Computed values

Cl2 Fr2 K2 O1 (I4/mmm) was studied in PET-MAD-S 1.6 (machine-learned potential), where its volume of the conventional unit cell (Z = 2) equals 482.3 Å³.
Cu4 Mg1 Y1 (F-43m) was studied in r²SCAN, where its cell volume V (Z = 4) equals 368.4 Å³.
Ga1 Sb1 (P-6m2) was studied in LDA, where its cell volume V (Z = 1) equals 44.48 Å³.
S3 Sc1 Se3 Y5 (Cm) was studied in PET-OMat-S (machine-learned potential), where its unit cell volume equals 532.9 Å³ and its number of atoms in the cell equals 24.
Ca4 O5 Zn1 (C2/m) was studied in r²SCAN, where its volume of the conventional unit cell (Z = 2) equals 257.8 Å³.
Within GGA-PBEsol, As3 Ga1 In3 P1 (P3m1) is found to have a conventional cell volume of 208.8 Å³ and a number of atoms in the cell of 8.
As2 Sb1 Sn3 (P-3m1) was studied in r²SCAN+rVV10, where its unit cell volume equals 150.7 Å³, its number of formula units Z equals 1 and its volume per atom equals 25.12 Å³.
TaNbC2 (Pmm2) was studied in MACE-MPA-0 (machine-learned potential), where its unit cell volume equals 46.94 Å³ and its number of formula units Z equals 1.